Simulation summary

With MACE-MPA-0 (machine-learned potential), we obtain for SrTiNi2Bi2 in R3m a volume of the conventional unit cell (hexagonal axes, Z = 3) of 420.0 Å³ and a volume per atom of 23.34 Å³. Calculations on TiCo2Si6 in P-3m1 with DFT (r2SCAN) yield a volume of the conventional unit cell of 124.7 Å³ and a number of formula units Z of 1. With DFT (PBEsol), we obtain for Bi2Fe4O9 in Pbam a volume of the conventional unit cell of 395.4 Å³, a number of formula units Z of 2 and a volume per atom of 13.18 Å³. Calculations on Ti2TaIr in Ama2 with BEEF-vdW yield a volume of the conventional unit cell of 260.0 Å³, a number of atoms in the cell of 16 and a volume per atom of 16.25 Å³. With DFT (PBE), we obtain for Tm7Ni4InGe12 in P4/m a volume of the conventional unit cell (24 atoms) of 445.2 Å³ and a volume per atom of 18.55 Å³. With DFT (r2SCAN), we obtain for PtCd3 in I4/mmm a volume of the conventional unit cell (8 atoms) of 147.8 Å³ and a volume per atom of 18.47 Å³. With HSE06+D3, we obtain for W7Se2S28 in P1 a volume of the conventional unit cell (Z = 1) of 804.0 Å³ and a volume per atom of 21.73 Å³. Calculations on WMo3Se8 in P-6m2 with rev-vdW-DF2 yield a volume of the conventional unit cell of 246.3 Å³ and a number of formula units Z of 1. Calculations on BaPbHf2O6 in Pmm2 with DFT (PBEsol) yield a volume of the conventional unit cell (10 atoms) of 141.6 Å³ and a volume per atom of 14.16 Å³. Calculations on Zr2AuIn3 in R-3m with DFT (PBEsol) yield a volume of the conventional unit cell (hexagonal axes, 18 atoms) of 371.6 Å³. Calculations on LiAl2 in Fm-3m with RPBE yield a volume of the conventional unit cell (Z = 4) of 221.1 Å³. Calculations on U3Ni3Bi4 in I-43d with DFT (PBEsol) yield a volume of the conventional unit cell of 848.4 Å³, a number of formula units Z of 4 and a volume per atom of 21.21 Å³. Calculations on NiRu3Cu8 in P-3m1 with PET-OMat-S (machine-learned potential) yield a volume of the conventional unit cell of 147.9 Å³ and a number of atoms in the cell of 12. Calculations on W4MoC5 in Cm with DFT (r2SCAN) yield a volume of the conventional unit cell (20 atoms) of 208.9 Å³. With DFT (r2SCAN), we obtain for M'-type lutetium tantalate a volume of the conventional unit cell of 142.7 Å³ and a number of atoms in the cell of 12. With DFT (r2SCAN), we obtain for Na2Cr2AsSe6 in C2/m a volume of the conventional unit cell of 501.8 Å³, a number of atoms in the cell of 22 and a volume per atom of 22.81 Å³. Calculations on C6H13Cl2NO in P-1 with r2SCAN+rVV10 yield a volume of the conventional unit cell (46 atoms) of 420.9 Å³ and a volume per atom of 9.150 Å³. With DFT (LDA), we obtain for Ta6NiPt in Pm-3 a volume of the conventional unit cell of 128.8 Å³, a number of formula units Z of 1 and a volume per atom of 16.10 Å³. With DFT (r2SCAN), we obtain for Hf3In4 in P4/mbm a volume of the conventional unit cell (Z = 2) of 325.2 Å³. With DFT (r2SCAN), we obtain for Mn3Ga2Al2 in C2/m a volume of the conventional unit cell of 197.8 Å³ and a number of formula units Z of 2. Calculations on NbPTe3Se in P1 with r2SCAN+rVV10 yield a volume of the conventional unit cell of 1373 Å³ and a number of formula units Z of 8. With DFT (r2SCAN), we obtain for Na2GeTeO6 in Fm-3m a volume of the conventional unit cell (Z = 4) of 427.2 Å³. With DFT (r2SCAN), we obtain for CsAgHfF6 in P4/nmm a volume of the conventional unit cell (Z = 2) of 363.2 Å³. With DFT (r2SCAN), we obtain for NaBiSb2Te2 in P3m1 a volume of the conventional unit cell of 573.3 Å³ and a number of formula units Z of 3. Calculations on InGa3As2Sb2 in Amm2 with DFT (PBE) yield a volume of the conventional unit cell of 453.6 Å³ and a number of atoms in the cell of 16. Calculations on hexagonal tantalum disilicide with r2SCAN+rVV10 yield a volume of the conventional unit cell of 129.1 Å³ and a number of formula units Z of 3. With DFT (r2SCAN), we obtain for ZrCuGa in P6_3/mmc a volume of the conventional unit cell of 98.79 Å³ and a number of formula units Z of 2. Calculations on Ta8Ru in I4/mmm with DFT (PBEsol) yield a volume of the conventional unit cell (Z = 2) of 307.9 Å³ and a volume per atom of 17.11 Å³. Calculations on Al3NAs2 in Imm2 with DFT (r2SCAN) yield a volume of the conventional unit cell (12 atoms) of 213.2 Å³. Calculations on Hf2V3Pt in R-3m with OFR2 yield a volume of the conventional unit cell (hexagonal axes, Z = 3) of 287.8 Å³ and a volume per atom of 15.99 Å³. With MACE-MPA-0 (machine-learned potential), we obtain for Hf12Co3Pt in Fm-3 a volume of the conventional unit cell of 1235 Å³, a number of formula units Z of 4 and a volume per atom of 19.30 Å³. With DFT (r2SCAN), we obtain for Nd3S4 in I-43d a volume of the conventional unit cell (Z = 4) of 634.2 Å³.